When Y2In (P6_3/mmc) (wavelength: 633, thickness: 10) is calculated with r²SCAN, the b* value is 2, the CIELAB chroma C*ab is 3, the flat-surface solar absorptance is 49 %, the visible light transmittance of a film 10 nm thick is 34 %, the width of the energy window where the principal components of Re ε differ in sign is 0.00 eV and the absolute reflectance anisotropy between polarizations at 633 nm is 0 points.